| compound | symmetry | functional | calculated band-gap energy [eV] |
|---|---|---|---|
| cubic Rb2LiLuBr6 | Fm-3m, No. 225 | r2SCAN+rVV10 | 4.86 |